Q: What does HSE06+SOC give for TaS5 (space group P21/m, No. 11)?
A: The S (undoped, highest-σ direction, 300 K) is -8 uV/K, the S (undoped, highest-σ direction, 600 K) is -14 uV/K and the S (undoped, highest-σ direction, 900 K) is -18 uV/K.

Task: estimate the HSE06+SOC result for CuZn2GaTe4 (space group I-42m, No. 121).
Answer: intrinsic Seebeck coefficient at 900 K -174 uV/K

Task: estimate the r2SCAN+SOC result for As2Te2Se (space group R-3m, No. 166) (remark: The undoped crystal's own electrons and holes change the coefficient by 10 μV/K or more up to 10¹⁸ per cm³ at 600 K and up to 10¹⁹ at 900 K, and the second set's often at heavier doping and lower temperature too. Those values, of which some even have their sign reversed, hang on the gap, and on giving electrons and holes the same relaxation time. r2SCAN usually makes a gap too narrow. HSE06 gives these bands a gap of 0.61 eV).
Answer: intrinsic Seebeck coefficient at 300 K -238 uV/K and intrinsic Seebeck coefficient at 600 K -91 uV/K

Task: estimate the HSE06+SOC result for half-Heusler NbRuSb (space group F-43m).
Answer: intrinsic Seebeck coefficient at 600 K -270 uV/K and intrinsic Seebeck coefficient at 900 K -164 uV/K

Task: estimate the r2SCAN+SOC result for TeSe2 (space group P-3m1) (remark: The undoped crystal's own electrons and holes change the coefficient by 10 μV/K or more up to 10¹⁹ per cm³ at 300 K, up to 10²⁰ at 600 K and up to 10²⁰ at 900 K, and the second set's often at heavier doping and lower temperature too. Those values hang on the gap, and on giving electrons and holes the same relaxation time. r2SCAN usually makes a gap too narrow. HSE06 gives these bands a gap of 0.15 eV).
Answer: intrinsic a-axis thermopower at 300 K -1 uV/K, intrinsic a-axis thermopower at 600 K 10 uV/K, intrinsic a-axis thermopower at 900 K 6 uV/K, undoped thermopower at 300 K with ∇T along c 25 uV/K, undoped thermopower at 600 K with ∇T along c 79 uV/K and undoped thermopower at 900 K with ∇T along c 98 uV/K

Q: What does r2SCAN+SOC give for MgTiIrGa (space group F-43m, No. 216) (remark: The undoped crystal's own electrons and holes change the coefficient by 10 μV/K or more up to 10¹⁸ per cm³ at 900 K, and the second set's often at heavier doping and lower temperature too. Those values hang on the gap, and on giving electrons and holes the same relaxation time. HSE06 gives these bands a gap of 1.49 eV)?
A: The intrinsic Seebeck coefficient at 600 K is 382 uV/K and the intrinsic Seebeck coefficient at 900 K is 292 uV/K.

Q: What does r2SCAN+SOC give for SrCd2As2 (space group P-3m1) (remark: The undoped crystal's own electrons and holes change the coefficient by 10 μV/K or more up to 10¹⁸ per cm³ at 900 K, and the second set's often at heavier doping and lower temperature too. Those values hang on the gap, and on giving electrons and holes the same relaxation time. r2SCAN usually makes a gap too narrow. HSE06 gives these bands a gap of 0.84 eV)?
A: The intrinsic Seebeck coefficient at 600 K is -385 uV/K and the intrinsic Seebeck coefficient at 900 K is -267 uV/K.

Q: What does r2SCAN+SOC give for IrSbS (space group Pca21, No. 29) (remark: The undoped crystal's own electrons and holes change the coefficient by 10 μV/K or more up to 10¹⁸ per cm³ at 900 K, and the second set's often at heavier doping and lower temperature too. Those values hang on the gap, and on giving electrons and holes the same relaxation time. r2SCAN usually makes a gap too narrow. HSE06 gives these bands a gap of 1.79 eV)?
A: The intrinsic Seebeck coefficient at 900 K is -276 uV/K.

Task: estimate the HSE06+SOC result for PtSe2 (space group R-3m).
Answer: intrinsic a-axis thermopower at 300 K -630 uV/K, intrinsic a-axis thermopower at 600 K -318 uV/K, intrinsic a-axis thermopower at 900 K -212 uV/K, undoped thermopower at 600 K with ∇T along c -96 uV/K and undoped thermopower at 900 K with ∇T along c -113 uV/K

Q: What does r2SCAN+SOC give for La5O2NS4 (space group C2/m, No. 12)?
A: The S (undoped, highest-σ direction, 900 K) is 151 uV/K, the undoped Seebeck coefficient along the second-best conducting direction at 900 K is -813 uV/K and the undoped Seebeck coefficient along the third-best conducting direction at 900 K is -1072 uV/K.

Task: estimate the HSE06+SOC result for SnTa3S6 (space group P63/mcm, No. 193).
Answer: intrinsic a-axis thermopower at 300 K 10 uV/K, intrinsic a-axis thermopower at 600 K 20 uV/K, intrinsic a-axis thermopower at 900 K 28 uV/K, undoped thermopower at 600 K with ∇T along c 10 uV/K and undoped thermopower at 900 K with ∇T along c 21 uV/K

Q: What does HSE06 give for HoPtSb (space group F-43m)?
A: The intrinsic Seebeck coefficient at 600 K is 222 uV/K and the intrinsic Seebeck coefficient at 900 K is 168 uV/K.

Task: estimate the r2SCAN+SOC result for Hg2CdSe2S (space group Cmc21, No. 36) (remark: The undoped crystal's own electrons and holes change the coefficient by 10 μV/K or more up to 10¹⁹ per cm³ at 300 K, up to 10¹⁹ at 600 K and up to 10²⁰ at 900 K, and the second set's often at heavier doping and lower temperature too. Those values, of which some even have their sign reversed, hang on the gap, and on giving electrons and holes the same relaxation time. r2SCAN usually makes a gap too narrow. HSE06 gives these bands a gap of 0.54 eV).
Answer: undoped thermopower at 300 K with ∇T along c -141 uV/K, undoped thermopower at 600 K with ∇T along c -113 uV/K and undoped thermopower at 900 K with ∇T along c -100 uV/K

Task: estimate the r2SCAN+SOC result for monoclinic NaSbS2.
Answer: intrinsic Seebeck coefficient at 900 K -101 uV/K

Q: What does r2SCAN+SOC give for SrAg2SnSe4 (space group I222, No. 23) (remark: The undoped crystal's own electrons and holes change the coefficient by 10 μV/K or more up to 10¹⁸ per cm³ at 300 K, up to 10¹⁹ at 600 K and up to 10¹⁹ at 900 K, and the second set's often at heavier doping and lower temperature too. Those values hang on the gap, and on giving electrons and holes the same relaxation time. r2SCAN usually makes a gap too narrow. HSE06 gives these bands a gap of 0.62 eV)?
A: The intrinsic a-axis thermopower at 300 K is -108 uV/K, the intrinsic a-axis thermopower at 600 K is -70 uV/K, the intrinsic a-axis thermopower at 900 K is -39 uV/K, the Seebeck tensor component Sbb at 300 K without doping is 78 uV/K, the Seebeck tensor component Sbb at 600 K without doping is 78 uV/K and the Seebeck tensor component Sbb at 900 K without doping is 101 uV/K.

Task: estimate the r2SCAN+SOC result for K2AgP (space group Cmcm) (remark: The undoped crystal's own electrons and holes change the coefficient by 10 μV/K or more up to 10¹⁸ per cm³ at 900 K, and the second set's often at heavier doping and lower temperature too. Those values hang on the gap, and on giving electrons and holes the same relaxation time. r2SCAN usually makes a gap too narrow. HSE06 gives these bands a gap of 1.83 eV).
Answer: intrinsic a-axis thermopower at 900 K -770 uV/K, Seebeck tensor component Sbb at 900 K without doping -473 uV/K and undoped thermopower at 900 K with ∇T along c -743 uV/K